barium monogermanide [Cmcm]
functional: DFT (PBE)
unit-cell volume: 268.2 Å³
number of atoms in the cell: 8
volume per atom: 33.53 Å³

AgZnSO4F [C2/c]
functional: CAM-B3LYP
unit-cell volume: 395.5 Å³
number of formula units Z: 4
volume per atom: 12.36 Å³

V2PbGe [Pmmm]
functional: PET-OMat-S (machine-learned potential)
volume of the conventional unit cell: 69.61 Å³
number of formula units Z: 1
volume per atom: 17.40 Å³

MgPtGa [Pnma]
functional: DFT (r2SCAN)
unit cell volume (Z = 4): 201.5 Å³

hafnium tritelluride [P4/nmm]
functional: DFT (PBEsol)
cell volume V (8 atoms): 217.4 Å³
volume per atom: 27.17 Å³

tin monosulfide [P2_1/m]
functional: rVV10
volume of the unit cell: 102.5 Å³
number of atoms in the cell: 4

SrCaSb4 [P-1]
functional: hybrid DFT (HSE06)
conventional cell volume: 369.1 Å³
number of formula units Z: 2

Ca2HfTiO6 [P4/mcc]
functional: optB88-vdW
conventional cell volume: 244.4 Å³
number of atoms in the cell: 20

calcium tantalum oxynitride [Pmc2_1]
functional: hybrid DFT (HSE06)
unit cell volume (Z = 4): 245.2 Å³

W2Cr3Fe [Amm2]
functional: DFT (r2SCAN)
volume of the conventional unit cell: 156.1 Å³
number of formula units Z: 2

ZrTiZn [I4mm]
functional: DFT-LDA
conventional cell volume: 103.0 Å³
number of formula units Z: 2

ZnMn4S8 [F-43m]
functional: DFT (PBEsol)
conventional cell volume: 791.4 Å³
number of atoms in the cell: 52